First-principles data

Mn4PdPtNi4 (P4/m) by DFT (PBEsol) => unit-cell volume 123.5 Å³, number of atoms in the cell 10, volume per atom 12.35 Å³
Mg3SnSeTe3 (R3m) by DFT (PBEsol) => unit-cell volume (hexagonal axes, 24 atoms) 621.4 Å³
LiTiPdTl (F-43m) by r2SCAN meta-GGA => unit-cell volume (Z = 4) 259.7 Å³
WCo4Al5 (P4/mmm) by BEEF-vdW => unit-cell volume 124.1 Å³, number of atoms in the cell 10, volume per atom 12.41 Å³
Ba2TmInSe5 (Cmc21) by r2SCAN+rVV10 => unit-cell volume (36 atoms) 1057 Å³
NbCrMo (Imma) by OFR2 => unit-cell volume (Z = 4) 182.4 Å³
Ca4Pd3Ge (Pmn21) by r2SCAN meta-GGA => unit-cell volume (16 atoms) 387.2 Å³
common salt (R3m) by r2SCAN meta-GGA => unit-cell volume (hexagonal axes, Z = 12) 696.5 Å³
Cs2PbSe2 (Pm) by DFT (PBE) => unit-cell volume 229.1 Å³, number of atoms in the cell 5, volume per atom 45.83 Å³
WNbS2Se2 (P-6m2) by DFT-LDA => unit-cell volume 113.4 Å³, number of atoms in the cell 6, volume per atom 18.90 Å³
carbon dioxide (Pbcn) by PET-OMAD-S+D3(BJ) (machine-learned potential) => unit-cell volume (Z = 4) 180.2 Å³
WMo (P21/m) by EAM (force field) => unit-cell volume 63.38 Å³, number of atoms in the cell 4
platinum (R-3m) by EAM (force field) => unit-cell volume (hexagonal axes, 9 atoms) 136.6 Å³, volume per atom 15.18 Å³
Nb3Al5 (Pmmm) by r2SCAN meta-GGA => unit-cell volume (Z = 1) 129.6 Å³
NiCu2 (Fm-3m) by EAM (force field) => unit-cell volume (12 atoms) 168.6 Å³
Fe2BeSi (I4/mmm) by r2SCAN meta-GGA => unit-cell volume (Z = 2) 79.12 Å³
TiVMo2O6 (R3) by r2SCAN+U+rVV10 => unit-cell volume (hexagonal axes, 30 atoms) 333.3 Å³
niobium monophosphide (I41md) by r2SCAN meta-GGA => unit-cell volume 127.4 Å³, number of formula units Z 4
Ba16V7MoF48 (P-1) by r2SCAN+U => unit-cell volume (Z = 1) 1245 Å³
Rb3CeAc2O6 (C2/m) by r2SCAN+U => unit-cell volume (24 atoms) 495.1 Å³
GeSiO4 (P21) by PET-OMat-S (machine-learned potential) => unit-cell volume 185.3 Å³, number of atoms in the cell 12
In3AlAsSb3 (Cm) by HSE06 hybrid DFT => unit-cell volume 509.1 Å³, number of formula units Z 2
Bi (Im-3m) by PET-OMat-S (machine-learned potential) => unit-cell volume (2 atoms) 65.09 Å³
Cd2Mg4S3Se3 (P3m1) by r2SCAN meta-GGA => unit-cell volume 303.5 Å³, number of atoms in the cell 12